Computed values

InAl3Sb2P2 [P3m1] (+1.5% uniaxial strain along [1-100]) was studied in DFT-r2SCAN, where its average volume per atom equals 26.3 Å3/atom.
tetragonal Mn2Fe4SiGe [P4/mmm] (m/n superlattice, m = 2, n = 2) was studied in PET-OMat-S (machine-learned potential), where its average volume per atom equals 11.9 Å3/atom.